1. Ba3TbHg3Tl (space group P4mm): r2SCAN unit cell volume 266.2 Å³, number of atoms in the cell 8
2. Cu2PtIn (space group I4/mmm): PBEsol unit cell volume 115.4 Å³, number of atoms in the cell 8
3. Ba3MgO4 (space group P63/mmc): rigid-ion Morse (force field) unit cell volume 304.2 Å³, number of atoms in the cell 16, volume per atom 19.01 Å³
4. MgHf2C (space group P63/mmc): revTPSS unit cell volume (Z = 2) 143.6 Å³
5. PtRu11O48 (space group C2): r2SCAN+rVV10 unit cell volume (Z = 2) 1724 Å³
6. Pt2Te3 (space group R-3): optB86b-vdW unit cell volume (hexagonal axes, 30 atoms) 737.1 Å³
7. Sn2Pb2S3Se (space group Cm): r2SCAN unit cell volume 425.7 Å³, number of formula units Z 2
8. AuGaTe2 (space group I4/mcm): PET-MAD-S 1.6 (machine-learned potential) (remark: doubtful: it relaxed to a cell whose proportions differ from the given one's by over 8%) unit cell volume (16 atoms) 405.9 Å³, volume per atom 25.37 Å³
9. B2SbAs (space group R3m): PBEsol unit cell volume (hexagonal axes) 379.0 Å³, number of formula units Z 6
10. BaSrMgS2I2 (space group I4mm): LDA unit cell volume (14 atoms) 399.8 Å³
11. ScZrIn6 (space group P4/mmm): PBEsol unit cell volume (Z = 1) 175.0 Å³, volume per atom 21.88 Å³
12. Pb3HgZn3S7 (space group R3m): PBEsol unit cell volume (hexagonal axes, 42 atoms) 1073 Å³
13. BiAs (space group C2/m): PBEsol unit cell volume (Z = 4) 217.8 Å³
14. Sc5TiAu4 (space group P4/mmm): r2SCAN unit cell volume (Z = 1) 197.5 Å³
15. CaV2O6 (space group C2/m): r2SCAN+rVV10 unit cell volume 241.9 Å³, number of atoms in the cell 18, volume per atom 13.44 Å³
16. C14 Laves phase TiFe2 (space group P63/mmc): EAM (force field) unit cell volume 159.2 Å³, number of atoms in the cell 12